DFT results

According to r²SCAN, a (111) slab of Co3Ga (Fm-3m) (Ga-terminated, with Co beneath and, on the other side, Co-terminated, with Co and Co beneath) has a mean surface energy of 2.17 J/m² and a mean tensile surface stress averaged over directions of 2.0 N/m.

At the r2SCAN+U level, SrYCr2O8 (F222) shows an energy above hull of 54 meV/atom and a density of 4.04 g/cm³.